## Re8RuAl2Si3 in P4/mmm
r2SCAN results
total magnetic moment per formula unit: 0.00 μB

## Fe5PtPdNi3 in P4mm
PBEsol results
remark: another spin order may be lower
total magnetic moment per formula unit: 16.11 μB